First-principles data

When Sc3Ru2Pd [P4/mmm] is calculated with r2SCAN meta-GGA, the permittivity at 633 nm (ε1) is -1.4 and the permittivity at 633 nm (ε2) is 13.
We ran r2SCAN meta-GGA on AgAu4Zn8 [Pmm2] and found that its permittivity at 633 nm (ε1) is -17 and its permittivity at 633 nm (ε2) is 20.
When LaMgAu2Zn [I-4m2] is calculated with r2SCAN meta-GGA, the permittivity at 633 nm (ε1) is -8.4 and the permittivity at 633 nm (ε2) is 13.
When MgZn17In [R3m] is calculated with r2SCAN meta-GGA, the permittivity at 633 nm (ε1) is -34 and the permittivity at 633 nm (ε2) is 27.
We ran r2SCAN+rVV10 on CaPtBr5 [C2/c] and found that its permittivity at 633 nm (ε1) is 4.2 and its permittivity at 633 nm (ε2) is 0.96.
When MgPt6Sb [P4/mmm] is calculated with r2SCAN meta-GGA, the permittivity at 633 nm (ε1) is 6.6 and the permittivity at 633 nm (ε2) is 35.
We ran r2SCAN meta-GGA on Ag5AuGa2 [Immm] and found that its permittivity at 633 nm (ε1) is -17 and its permittivity at 633 nm (ε2) is 16.
We ran r2SCAN meta-GGA on Ni4Zn3Si [P4/mmm] and found that its permittivity at 633 nm (ε1) is -7.0 and its permittivity at 633 nm (ε2) is 13.
When FePd4Cu3 [P4/mmm] is calculated with r2SCAN meta-GGA, the permittivity at 633 nm (ε1) is -16 and the permittivity at 633 nm (ε2) is 25.
When La2ZrPd9 [P4/mmm] is calculated with r2SCAN meta-GGA, the permittivity at 633 nm (ε1) is 25 and the permittivity at 633 nm (ε2) is 26.
When ScPtGaGe [C2/m] is calculated with r2SCAN meta-GGA, the permittivity at 633 nm (ε1) is 4.8 and the permittivity at 633 nm (ε2) is 22.
When BaPtInSn2 [Imm2] is calculated with r2SCAN meta-GGA, the permittivity at 633 nm (ε1) is -1.5 and the permittivity at 633 nm (ε2) is 18.